First-principles data

ordered In0.125Al0.875 in P4/mmm, tetragonal
functional: PET-OMAD-S (machine-learned potential)
unit cell volume (8 atoms): 138.9 Å³
volume per atom: 17.36 Å³

Mg2ZnN2 in P-3m1, trigonal
functional: MS2
volume of the conventional unit cell: 55.92 Å³
number of atoms in the cell: 5

quadruple perovskite Co4Cu3YO12
functional: r2SCAN+U
volume of the conventional unit cell (40 atoms): 356.4 Å³
volume per atom: 8.910 Å³

Pd2AgCo3Sb6 in R-3, rhombohedral
functional: r2SCAN+rVV10
volume of the conventional unit cell (hexagonal axes): 672.0 Å³
number of atoms in the cell: 36

Ga3BN2P2 in P-4m2, tetragonal
functional: PBEsol
conventional cell volume: 106.7 Å³
number of atoms in the cell: 8
volume per atom: 13.34 Å³

TaNbTi in Imma
functional: MACE-MPA-0 (machine-learned potential)
unit cell volume (Z = 4): 215.5 Å³

HfGaP2F in Amm2, orthorhombic
functional: PBEsol
unit cell volume: 186.3 Å³
number of formula units Z: 2

PtRhCo6 in Pmma, orthorhombic
functional: r²SCAN
unit cell volume (Z = 2): 189.0 Å³

CuHfGe in P63/mmc, hexagonal
functional: r2SCAN-L
volume of the unit cell (Z = 2): 95.41 Å³
volume per atom: 15.90 Å³

NaLi2PdPt2 in P4/mmm
functional: r²SCAN
conventional cell volume: 88.44 Å³
number of formula units Z: 1

SnSiO4 in P63
functional: PBE
unit cell volume: 230.6 Å³
number of formula units Z: 2

TiP in P-6m2, hexagonal
functional: HISS
cell volume V: 30.88 Å³
number of formula units Z: 1
volume per atom: 15.44 Å³

ordered InAs0.5Sb0.5 in P3m1, trigonal
functional: PET-OMat-S (machine-learned potential)
cell volume V (4 atoms): 132.5 Å³

Y3CuAl3Si2 in P-62m
functional: r2SCAN+SOC
volume of the conventional unit cell: 172.4 Å³
number of formula units Z: 1

CuPtFe2 in P4/mmm, tetragonal
functional: r²SCAN
volume of the unit cell: 51.36 Å³
number of formula units Z: 1

MnBiO3 in P21/c, monoclinic
functional: r2SCAN+U
volume of the conventional unit cell: 490.8 Å³
number of atoms in the cell: 40